DFT results

| formula | space group | functional | remark | bulk modulus B [GPa] |
|---|---|---|---|---|
| CoRh2Ir2 | Immm | r2SCAN | - | 295 |
| Nb8La3O24 | C2/m | r2SCAN | - | 193 |
| IrAsTe | P2_13 | r2SCAN | - | 152 |
| Lu3O4Br | P4/mmm | r2SCAN | doubtful: the cell is unstable against strain in DFT | 67 |
| WTi3 | P2_1/m | r2SCAN | - | 137 |
| half-Heusler IrNbGe | F-43m | r2SCAN | - | 206 |
| Ga5RuLa | P4/mmm | r2SCAN | - | 88 |
| SnInF3 | Cmcm | r2SCAN+rVV10 | - | 20 |